DFT results

With r2SCAN+rVV10, we obtain for ordered InSb0.25As0.75 in #215 (at 600 K) a median phonon mean free path for heat conduction of 99 nm, a κ-weighted median phonon speed of 2.1 km/s and a median phonon lifetime (heat-carrying modes) of 53 ps.

With HSE, we obtain for C49-TiSi2(131)/Si(111) interface with Se substituted for Si (1.3×10¹⁴ per cm²) (remark: a nearly equal site gives another shift; an idealized interface; the same calculation in r2SCAN failed its lab check) a ΔE vs. main interface site (Si site, Si interior) of 2.14 eV, an energy for Si-site substitution in the third atomic layer of Si with respect to the main interfacial site of 0.68 eV, an energy of the substitutional solute in the first atomic layer on the Si side, relative to the primary interface site of 0.00 eV, a substitutional site energy on the Si site in the first atomic layer of C49-TiSi2, relative to the main interface site of 0.09 eV and an impurity energy on the silicon sublattice deep inside C49-TiSi2, measured from the main interface site of 1.78 eV.

Calculations on monoclinic Ga2O3(100) deposited on rhombohedral CuAlO2(01-12) with r2SCAN+rVV10 with HSE06 band edges yield a valence band lineup (film measured from the substrate) of -3.04 eV and a conduction band lineup (film measured from the substrate) of -2.36 eV.

Calculations on RbTiPo2 in C2/c with r2SCAN+rVV10 yield an energy above the ground-state hull of 0.0 meV atom⁻¹, an E_coh of 3.44 eV per atom, a mass density of 5.71 g/cc and a ΔH_f (incl. SOC) of -0.691 eV per atom.

With PET-OMat-S (machine-learned potential), we obtain for Ir2Pb5 in #15 a lowest zone-center optical phonon frequency (negative if imaginary) of 27.03 cm-1.

Calculations on LaPd9Au3 in #12 with r²SCAN yield an average atomic basin volume of lanthanum from Bader analysis of 20.7 Å³, an average atomic basin volume of palladium from Bader analysis of 16.9 Å³ and an average atomic basin volume of gold from Bader analysis of 17.6 Å³.

With r²SCAN, we obtain for RbNa8Ga3P6 in #62 an energy separation between the two highest valence bands of 0.00 eV.

Calculations on Ba2AuS3 in #71 with r2SCAN+rVV10 yield an absorption cross section per unit volume of a small sphere in water from 400 to 700 nm of 6.7 μm²/μm³ and an absorption cross section per unit volume of a small sphere in water from 700 to 1350 nm of 12 μm²/μm³.

Calculations on ordered Mg0.5Zn1.5Ni in #191 (on the lattice of MgPd2Zn3) with PET-OMat-S (machine-learned potential) yield a lowest zone-center optical phonon frequency (negative if imaginary) of 63.96 cm-1.

Calculations on Mg2Pt2Al3 in C2/m with r²SCAN yield an absorption cross section per unit volume of a small sphere in water from 400 to 700 nm of 18 μm²/μm³ and an absorption cross section per unit volume of a small sphere in water from 700 to 1350 nm of 5.8 μm²/μm³.

With r2SCAN+rVV10 with HSE06 band edges, we obtain for substitutional fluorine on the sulfur site in InSbS in #12 (remark: further charges may be stable) a (1-/1+) transition level above the valence band of 0.88 eV and a (1-/1+) transition level below the conduction band of 0.52 eV.

Calculations on Fe6Pt3PdNi2 in #123 with SevenNet-0 (machine-learned potential) yield a single-crystal elastic constant C44 of 72.07 GPa, a Poisson's ratio ν_H in the Hill approximation of 0.375, a longitudinal sound speed in the polycrystalline material of 4.509 km/s, a transverse acoustic velocity v_T in polycrystalline form of 2.014 km/s and an elastic-constant Debye temperature T_D of 288.3 K.

Calculations on a (001)-oriented CrTa2O7 surface in #119 with r²SCAN yield a surface energy σ of 0.7 J/m².

With r²SCAN, we obtain for Ti3Cu4Si6 in #139 an incompressibility of 144 GPa.

Calculations on BaAl2Te4 in #125 with r2SCAN+rVV10 yield a ΔE for the lowest-energy site swap of two unlike atoms of 4.38 eV.

Calculations on Hf3S3Se2Te in #156 with r2SCAN+rVV10 yield a D(E) averaged from about 0.2 eV below to about 0.2 eV above E_F of 0.178 states/eV per atom.

With r²SCAN, we obtain for Ba3Au3Zn2 in #63 an incompressibility of 31 GPa.

With r2SCAN+rVV10, we obtain for TiGeTe4 in Cmc21 an average volume per atom of 28 Å^3/atom.

Calculations on WAl5 in #155 (+2% biaxial strain in the (10-10) plane) with EAM (force field) yield an E_strain of 5.124 meV atom⁻¹ and a ⟨σ_∥⟩ (tension positive) of 2.276 GPa.

With HSE, we obtain for Ca3USc2P6 in #12 a calculated E_g (direct) of 1.51 eV, a calculated SOC-corrected band gap of 1.11 eV and a calculated direct gap E_g,dir with spin-orbit coupling included of 1.51 eV.

With r²SCAN, we obtain for Fr2TcF6 in #225 a shortest Tc–F distance of 1.94 Å and a shortest Fr–F distance of 3.30 Å.

With r²SCAN, we obtain for In8C in #51 a mass density of 6.96 g/cc, an E_coh of 2.96 eV per atom and a density of states at the Fermi level of 0.39 per eV per atom.

With r²SCAN, we obtain for LaInAlGe2 in #156 an average volume per atom of 24 Å^3/atom.

Calculations on Chevrel-phase SnMo6S8 with r²SCAN yield a mass density of 5.57 g/cc, an energy above the convex hull of competing phases of 29 meV atom⁻¹, an E_coh of 4.80 eV per atom and a density of states at the Fermi level of 0.70 per eV per atom.